Simulation summary

tetragonal SrCuAlGe2 (space group No. 119) was studied in r²SCAN, where its real part of the relative permittivity at 633 nm equals 6.4 and its absorptive part ε2 of the complex permittivity for 633 nm light equals 19. Within r²SCAN, Mg2CdZnSeS3 (space group Cm) is found to have a mean interatomic distance between selenium and its 4 nearest neighbouring atoms of 2.548 Å and a mean interatomic distance between sulfur and its 4 nearest neighbouring atoms of 2.452 Å. Within r2SCAN+rVV10, tetragonal Ba2InBi2 (space group No. 127) is found to have a number of electrons in occupied 6s states per Bi atom of 1.8, an occupied Bi 6s band center relative to the Fermi level of -10.91 eV, a number of electrons in occupied 6p states per Bi atom of 4.1 and an occupied Bi 6p band center relative to the Fermi level of -2.40 eV. Within HSE06, Mg2InTaN4 (space group I-42m) is found to have a theoretical smallest valence-to-conduction band separation at the same k-point of 3.74 eV, a bandgap calculated with spin–orbit coupling (SOC) of 3.16 eV and a theoretical minimum direct band gap with spin-orbit coupling of 3.66 eV. Within r2SCAN+U, cubic Ba2CoWO6 (space group No. 225) is found to have a B0 of 141 GPa. Within r²SCAN, a neutral tin vacancy in tetragonal Y11Sn10 (space group No. 139) (Wyck. 8h, x/a = 0.37, y/b = 0.37, z/c = 0, Sn-rich chemical potentials) is found to have a ΔEf without atomic relaxation of 1.08 eV. monoclinic Ta2Ru (space group No. 12) (+2.4% [100] uniaxial strain) was studied in r²SCAN, where its DOS near EF (about ±0.2 eV) equals 0.625 states/eV per atom, its energy difference ΔE with respect to the unstrained lattice equals 5.550 meV per atom and its σ (uniaxial, tension positive) equals 4.535 GPa. Within r²SCAN, rhombohedral Ti2Pt3Cu3 (space group No. 155) (remark: metallic, and in good metals electrons carry most of the heat) is found to have a bulk modulus divided by modulus of rigidity of 3.02, a longitudinal acoustic velocity of 4.54 km/s, a shear sound velocity of 2.17 km/s, an average sound speed v_avg of 2.45 km/s, a Debye temperature of 300 K and a minimum lattice thermal conductivity of 0.84 W m-1 K-1. a monoclinic Cu2CdGeSe2S2(100) slab (space group No. 5) was studied in r²SCAN (remark: may be polar), where its surface energy per unit area equals 0.9 J m⁻². Within PBEsol, tetragonal In3GaP4 (space group No. 115) is found to have a lowest ω_opt(Γ) (< 0 if imaginary) of 58.51 1/cm. Within HSE06, an orthorhombic WRh3(100) slab (space group No. 59) (d_slab = 10.8 Å) is found to have a DOS near EF (about ±0.2 eV) of 0.749 states/eV per atom. orthorhombic YCrO3 (yttrium chromite) (space group No. 62) was studied in r²SCAN, where its max. AM spin splitting equals 0.10 eV, its average AM spin splitting equals 0.016 eV and its stabilization energy of the best altermagnetic state over the best non-altermagnetic state equals 4.4 meV per magnetic atom. Within HSE06, Ba5CaTe6 (space group C2/m) is found to have a high-frequency dielectric constant of 5.39, a refractive index n of 2.32, a birefringence of 0.002, an optical reflectivity at photon energies below Eg of 0.158 and a high-frequency polarizability α∞ of 70.2 Å³ per formula unit. Within r2SCAN+U+rVV10, CsMnBr3 (space group P63/mmc) (at 300 K) is found to have a v_median of heat carriers along the axis of largest κ of 1.7 km/s and a median τph (heat carriers, highest-κ direction) of 2.1 ps. Within r²SCAN, cubic Ta6RhIr (space group No. 200) is found to have a free-carrier plasma frequency of 3.8 eV, an rms Fermi velocity √⟨v_F²⟩ of 0.53 ×10⁶ m/s, an Allen–Dynes logarithmically averaged phonon energy of 16 meV, a root-mean-square phonon energy ħω_2 weighted by electron–phonon coupling of 17 meV, a λ⟨ω²⟩ of 71 meV² and a phonon energy at which the cumulative electron-phonon coupling λ(ω) reaches half its total of 16 meV. tetragonal NaGaSnS4 (space group No. 82) was studied in HSE06, where its magnetic moment equals 0.0 μB/atom. Within r2SCAN+rVV10, Ge2As2Te5(0001) on hexagonal CdS(0001)A is found to have a work of separation of 0.39 J m⁻², a shortest interatomic distance across the interface of 3.15 Å and an interfacial dipole of -0.52 eV. Within r2SCAN+rVV10 with HSE06 band edges, monoclinic Al2O3(100) with a Ti2GaC(10-10) overlayer (remark: this method failed a lab check: a barrier's change between two metals on one substrate) is found to have a Schottky barrier Φn of 1.44 eV and a Schottky barrier Φp of 5.20 eV. L12 TiPt3 (space group Pm-3m) was studied in PBEsol, where its lowest ω_opt(Γ) (< 0 if imaginary) equals 106.6 1/cm. Within HSE06, Mn2N (space group P-31m) (remark: doubtful) is found to have an elastic constant C44 of 52.41 GPa, a polycrystalline Poisson's ratio ν (Hill average) of 0.281, a polycrystalline longitudinal sound velocity of 6.303 km/s, a polycrystalline transverse sound velocity of 3.478 km/s and an elastic Debye temperature θD of 485.1 K. A tellurium-on-selenium antisite in monoclinic Ag2Ga2TeSe3 (space group No. 5) (4c site at fractional coordinates (0.25, 0.23, 0.29), growth optimized for forming this defect) was studied in r2SCAN+rVV10 with HSE06 band edges, where its defect formation energy at mid-gap equals 0.05 eV. Within Meep, on r2SCAN+rVV10, tetragonal Nd5AsTe4 (space group No. 139) is found to have a contrast for dense lines and spaces on the mask of 94.2 % and a best focus (BF) difference between two pitches on the photomask of 7.0 nm. tetragonal Ti5IrZn4 (space group No. 123) was studied in r²SCAN, where its average Bader volume of Ti equals 11.3 Å³, its average Bader volume of Ir equals 22.5 Å³ and its average Bader volume of Zn equals 18.1 Å³. Within OFR2, RuSe4 (space group C2/m) is found to have a theoretical electronic band gap of 0.0 eV. orthorhombic Rh2Ga (space group No. 62) was studied in r²SCAN, where its volume equals 14 Å^3/atom. monoclinic GaNbO4 (gallium niobate) (space group No. 13) was studied in r²SCAN, where its orientationally averaged clamped-ion permittivity equals 5.00, its average static dielectric constant equals 24.1, its average polar optical phonon energy ħω_po equals 83 meV and its mean energy of the phonon modes ⟨Eph⟩ equals 48 meV. Within r2SCAN + SOC, holes in Bi2Al4O9 (space group Pbam) is found to have a thermoelectric power (TEP) at 300 K with doping of 1e+18 per cubic centimetre of 632 μV K⁻¹, a thermoelectric power (TEP) at 300 K with doping of 1e+19 per cubic centimetre of 434 μV K⁻¹, a thermoelectric power (TEP) at 300 K with doping of 1e+20 per cubic centimetre of 244 μV K⁻¹ and a thermoelectric power (TEP) at 300 K with doping of 1e+21 per cubic centimetre of 103 μV K⁻¹. Within r²SCAN, cubic Cu6ZnO8 (space group No. 225) is found to have a length of lattice vector a of 9.002 Å. BiIn2Te4 (space group I4/m) was studied in r2SCAN+rVV10 shifted to the HSE06 gap, where its theoretical absorption onset relative to the band gap equals 0.42 eV, its energy at which direct absorption first reaches 10 per micrometre equals 2.17 eV, its direct optical absorption coefficient α at λ = 589 nm equals 7.9 per μm and its theoretical maximum power conversion efficiency of a 0.5 μm thick solar cell from direct absorption equals 20.5 %. Within r²SCAN, monoclinic Rh2SnSi (space group No. 14) is found to have a volume of 16 Å^3/atom. FeCoPt (space group P63/mmc) was studied in r²SCAN, where its volume-normalized absorption cross section of a small nanosphere in water (400–700 nm) equals 10 μm²/μm³ and its volume-normalized absorption cross section of a small nanosphere in water (700–1350 nm) equals 3.4 μm²/μm³. Within HSE06, LaZrTa3O11 (space group C2) is found to have a theoretical electronic band gap of 5.0 eV.